Sc2AlIn3N6 [No. 1] was studied in GGA-PBE, where its volume of the unit cell (Z = 1) equals 174.6 Å³.
SrNi2B2N [No. 139] was studied in TM, where its unit cell volume equals 133.2 Å³ and its number of atoms in the cell equals 12.